When phi-In2Ag is calculated with GGA-PBEsol, the unit-cell volume is 261.0 Å³ and the number of atoms in the cell is 12.

We ran SevenNet-l3i5 (machine-learned potential) on trigonal GaYN2 [#156] and found that its unit cell volume (Z = 1) is 60.64 Å³ and its volume per atom is 15.16 Å³.

When monoclinic Mo2SSe2Te [#6] is calculated with DFT-LDA, the unit cell volume is 119.4 Å³ and the number of formula units Z is 1.

We ran GGA-PBEsol on hexagonal MgCa5 [#189] and found that its conventional cell volume is 221.6 Å³ and its number of formula units Z is 1.